Simulation summary

Mo3S4Se2 (Cm, No. 8), under 6 GPa pressure by GW (G0W0 from HSE06) => theoretical energy band gap 1.0 eV
K2CuNbSe4 (Fddd) by HSE => theoretical energy band gap 2.5 eV
Au2SnSeS2 (Cmc21, No. 36) by DD-r2SCANH with spin-orbit coupling => theoretical energy band gap 2.2 eV
Sc4ON (Imma, No. 74) by HSE => theoretical energy band gap 0.0 eV